Calculated properties

crystal, symmetry, case, method, mean-field magnetic ordering temperature from HSE06 energy mapping [K], Curie–Weiss temperature ΘCW from a spin-model fit to HSE06 energies of magnetic orders [K]
FeMoF6, Imma, transition: either, HSE06 fit to orders, 194, -363